Computed values

Compound, Symmetry, Method, Result
Ca3Ag2Al, P4/mmm, LDA, volume of the unit cell 139.1 Å³; number of formula units Z 1
antiperovskite Ca3PbO, -, LDA, cell volume 106.9 Å³; number of atoms in the cell 5
HfV2Si6, #21, HSE06, unit cell volume (18 atoms) 245.2 Å³
Ti2SiN4, #11, r2SCAN, conventional cell volume 294.6 Å³; number of atoms in the cell 28
Ra2EuMoO6, #225, r2SCAN, cell volume (Z = 4) 636.4 Å³
AgInSiSe4, #82, r2SCAN+rVV10, volume of the conventional unit cell 354.9 Å³; number of formula units Z 2
CuPd2O3, #66, r2SCAN+U, unit cell volume (24 atoms) 285.4 Å³; volume per atom 11.89 Å³
SiP, P-62c, r2SCAN+rVV10, unit cell volume (56 atoms) 1193 Å³; volume per atom 21.31 Å³
LaBiAl2O6, #44, LDA, cell volume (Z = 2) 210.8 Å³
CaHg2O2, #12, r2SCAN+rVV10, conventional cell volume 174.6 Å³; number of formula units Z 2
SrBi2O6, #162, MS2, cell volume V (Z = 1) 145.8 Å³
PdNi2CuIn6, Pm, r2SCAN, volume of the conventional unit cell (10 atoms) 186.1 Å³